Mn2V3O8 [C2/m]; r2SCAN+U; magnetic moment: 0.00 μB/formula unit
LuAu [Cmcm, orthorhombic]; r²SCAN; total magnetic moment per formula unit: 0.00 μB
VRu3Ge2 [P4/nmm]; r²SCAN (remark: the magnetic order is undecided); total spin moment: 0.00 μB per formula unit
Ca₃Cd₂O₅ [C2/m, monoclinic]; r2SCAN+rVV10; magnetic moment: 0.00 μB per formula unit
MnFeCo₂Ni₆ [Pm, monoclinic]; r2SCAN+rVV10 (remark: another spin order may be lower); total magnetic moment per formula unit: 14.15 Bohr magnetons
Na2PuSe2S [C2/m]; r²SCAN; net moment: 4.00 μB/formula unit
HgMn₂O₄ [Fddd, orthorhombic]; PBE+U; total magnetic moment per formula unit: 0.00 Bohr magnetons
LaNiSi [P4/nmm]; r²SCAN; net magnetisation: 0.00 μB per formula unit